LDA run on NbMo in Cmmm, No. 65 finished: unit cell volume (4 atoms) = 64.50 Å³, volume per atom = 16.13 Å³
r2SCAN+D3(BJ) run on body-centered cubic TeF6 (remark: doubtful: two programs disagree under rev-vdW-DF2) finished: unit cell volume (Z = 2) = 242.3 Å³
r2SCAN+rVV10 run on Tl2Hf3Se4Br6 in R-3 finished: unit cell volume (hexagonal axes) = 2639 Å³, number of formula units Z = 6
PBEsol run on 3C-SiC finished: unit cell volume (8 atoms) = 83.14 Å³, volume per atom = 10.39 Å³
SCAN run on SiGe in P-3m1, No. 164 finished: unit cell volume = 85.14 Å³, number of formula units Z = 2
LDA run on hexagonal graphite (C) finished: unit cell volume = 34.01 Å³, number of atoms in the cell = 4, volume per atom = 8.502 Å³
MACE-MPA-0 (machine-learned potential) run on ScAu2 in I4/mmm finished: unit cell volume (Z = 2) = 112.9 Å³
HSE06 run on Ge2CSi5 in I-4, No. 82 finished: unit cell volume (16 atoms) = 281.2 Å³
PBEsol run on Mg3HgO4 in C2/m finished: unit cell volume = 171.5 Å³, number of atoms in the cell = 16, volume per atom = 10.72 Å³
r2SCAN run on AlZr4N3 in P63/mmc, No. 194 finished: unit cell volume = 227.5 Å³, number of atoms in the cell = 16
r2SCAN run on Ca2Zn4Al3Sn in C222, No. 21 finished: unit cell volume = 395.0 Å³, number of atoms in the cell = 20
r2SCAN+rVV10 run on CuAlSnS4 in Imma, No. 74 finished: unit cell volume = 525.6 Å³, number of atoms in the cell = 28
PET-OMat-S (machine-learned potential) run on CuMnSe2 in R-3m, No. 166 finished: unit cell volume (hexagonal axes, Z = 3) = 217.7 Å³
r2SCAN run on Pt5SiSb in P4/mmm, No. 123 finished: unit cell volume (7 atoms) = 112.9 Å³
CAM-B3LYP run on InGa2BSb3P in Cm finished: unit cell volume (Z = 2) = 402.4 Å³
PET-OMAD-S (machine-learned potential) run on ScInGaN3 in P21/m, No. 11 finished: unit cell volume = 132.7 Å³, number of atoms in the cell = 12, volume per atom = 11.06 Å³
r2SCAN run on Ti8C3N4 in P1, No. 1 finished: unit cell volume = 155.9 Å³, number of formula units Z = 1, volume per atom = 10.39 Å³
r2SCAN+rVV10 run on SbF3 in R3m finished: unit cell volume (hexagonal axes) = 189.8 Å³, number of formula units Z = 3, volume per atom = 15.82 Å³
SevenNet-0 (machine-learned potential) run on Sr2NiTeO6 in I4/m, No. 87 (remark: not the ground state) finished: unit cell volume (20 atoms) = 256.6 Å³
MS0 run on BaSr2SnO in P4/mmm, No. 123 finished: unit cell volume = 146.8 Å³, number of atoms in the cell = 5
PBEsol run on Ca2Pt2Al in C2/c finished: unit cell volume (Z = 4) = 417.8 Å³
MACE-MPA-0 (machine-learned potential) run on Cs2Rb2Cd4SbAs3 in I4mm finished: unit cell volume = 818.4 Å³, number of formula units Z = 2
r2SCAN+U run on MnSi2B2O8 in P-3 finished: unit cell volume = 130.0 Å³, number of atoms in the cell = 13, volume per atom = 10.00 Å³
PBE+U run on Cs3LiCrO4 in C2/c finished: unit cell volume = 745.2 Å³, number of atoms in the cell = 36
PBEsol run on HfZr3Ga2 in Fmm2 finished: unit cell volume = 469.3 Å³, number of formula units Z = 4
r2SCAN+SOC run on In2AlGaS4 in I-42m, No. 121 finished: unit cell volume = 365.9 Å³, number of formula units Z = 2, volume per atom = 22.87 Å³
PBEsol run on Zr4IrCu3 in P4/mmm, No. 123 finished: unit cell volume = 135.8 Å³, number of atoms in the cell = 8, volume per atom = 16.97 Å³
r2SCAN+D3(BJ) run on Hg3As2BrCl in P1 finished: unit cell volume (Z = 1) = 205.6 Å³
PBE run on MgCdS2 in P3m1, No. 156 finished: unit cell volume = 98.23 Å³, number of formula units Z = 1
r2SCAN+rVV10 run on Ag3RuCl6 in P63/m, No. 176 finished: unit cell volume (Z = 4) = 850.0 Å³
r2SCAN+rVV10 run on FrYS2 in R-3m, No. 166 finished: unit cell volume (hexagonal axes) = 353.2 Å³, number of atoms in the cell = 12
HSE06 run on NaLi5(CO3)3 in P31, No. 144 finished: unit cell volume = 526.5 Å³, number of atoms in the cell = 54